1. ferroselite (iron diselenide), biaxially strained by +2.4% in the (100) plane: LDA calculated E$_{g}$ 0.38 eV [observed: unstrained FeSe2 (Pnnm): band gap = 0.9 eV]
2. LiPH2 (space group Imm2): r2SCAN+rVV10 enthalpy of formation -0.19 eV/atom
3. Li2CuFeF6 (space group P1): r2SCAN+U crystal density 3.90 g cm⁻³, decomposition energy ΔE$_{d}$ (compound minus competing phases) 38 meV/atom
4. B$_{2}$BeO$_{5}$Zn (space group No. 14): Slack's formula on r2SCAN's elastic constants κ$_{lat}$ at room temperature from Slack's equation 5.4 W m⁻¹ K⁻¹